rock-salt PbS by rVV10 -> volume of the unit cell (8 atoms) 219.7 Å³, volume per atom 27.46 Å³
Cu2Yb [I41/amd, No. 141] by r2SCAN -> volume of the unit cell (Z = 4) 190.6 Å³, volume per atom 15.88 Å³
CuIr2Sn2 [C2/m, No. 12] by r2SCAN -> unit-cell volume (Z = 2) 177.4 Å³, volume per atom 17.74 Å³
Cd5Se4Te [R3m, No. 160] by HSE06 -> conventional cell volume (hexagonal axes) 905.9 Å³, number of formula units Z 3, volume per atom 30.20 Å³
Ba8Ni3Pt [R-3m] by HISS -> volume of the conventional unit cell (hexagonal axes) 1615 Å³, number of formula units Z 3, volume per atom 44.86 Å³
Ge3SiSn2 [Cmc21, No. 36] by r2SCAN -> conventional cell volume 621.7 Å³, number of formula units Z 4
Cs2F6Si [Fm-3m, No. 225] by r2SCAN -> conventional cell volume 701.6 Å³, number of formula units Z 4
PtNi3Ge2Si2 [Pm] by SevenNet-0 (machine-learned potential) -> volume of the conventional unit cell (8 atoms) 109.7 Å³, volume per atom 13.71 Å³
Al3CoCuPt [Cmmm, No. 65] by PBEsol -> cell volume 616.6 Å³, number of atoms in the cell 48
Cr4HfTa4Ti3 [P2/m, No. 10] by r2SCAN -> cell volume V 188.2 Å³, number of formula units Z 1, volume per atom 15.68 Å³
Li3Nb7O19 [P63, No. 173] by HSE06 -> unit-cell volume 670.5 Å³, number of formula units Z 2
Zr2Ga [I4/mcm] by r2SCAN -> cell volume V 244.2 Å³, number of atoms in the cell 12, volume per atom 20.35 Å³
GeSi2SnSr3 [Imm2, No. 44] by PET-OMat-S (machine-learned potential) -> unit cell volume (Z = 2) 401.3 Å³
RuO2 [P42/mnm] by PET-OMat-S (machine-learned potential) -> unit cell volume (6 atoms) 63.68 Å³
GeMn6O12Sb [R3, No. 146] by r2SCAN -> unit cell volume (hexagonal axes) 645.6 Å³, number of formula units Z 3, volume per atom 10.76 Å³
H4NF [P-43m] by HSE06 -> unit-cell volume 35.29 Å³, number of formula units Z 1
Hf7Si8Zr [Cmmm, No. 65] by PET-OMat-S (machine-learned potential) -> unit cell volume 571.1 Å³, number of formula units Z 2
Sb4Sc3Sr3 [Cm, No. 8] by r2SCAN -> unit-cell volume 636.4 Å³, number of atoms in the cell 20, volume per atom 31.82 Å³
Ca2PdPtGe6 [Amm2] by PBEsol -> unit cell volume 390.8 Å³, number of atoms in the cell 20
MgTe2Zn [P-4m2, No. 115] by PBE -> conventional cell volume 127.3 Å³, number of formula units Z 1, volume per atom 31.81 Å³
AlF8Rb2Sc [I4/mmm, No. 139] by r2SCAN+rVV10 -> conventional cell volume (Z = 2) 373.4 Å³
Ag6ZrSnSe8 [Amm2] by r2SCAN -> volume of the unit cell (Z = 2) 873.9 Å³, volume per atom 27.31 Å³
LiMgO4V [Cmcm, No. 63] by r2SCAN+D3 -> unit cell volume 295.4 Å³, number of atoms in the cell 28
zinc-blende AsIn [F-43m, No. 216] by r2SCAN+rVV10 -> unit cell volume 225.0 Å³, number of formula units Z 4
Bi2CeClO4 [P4/mmm, No. 123] by r2SCAN+U -> volume of the unit cell (8 atoms) 139.9 Å³
AsIrZr [P-6m2, No. 187] by r2SCAN -> unit cell volume 50.23 Å³, number of formula units Z 1
Hg2AuTaF6 [P-31m] by r2SCAN+rVV10 -> unit cell volume (Z = 1) 153.6 Å³
TiZr2N3 [P-3m1] by r2SCAN -> unit cell volume (6 atoms) 67.29 Å³, volume per atom 11.21 Å³
Hf2SbAs [P-4m2] by r2SCAN -> volume of the unit cell 119.6 Å³, number of formula units Z 1
CuGe4O12Tb2 [P-1, No. 2] by r2SCAN+U -> cell volume V 252.5 Å³, number of formula units Z 1
AsRuV [F-43m, No. 216] by r2SCAN -> volume of the conventional unit cell 190.6 Å³, number of atoms in the cell 12, volume per atom 15.88 Å³
OSZn2 [Pm, No. 6] by MACE-MPA-0 (machine-learned potential) -> conventional cell volume (Z = 3) 190.4 Å³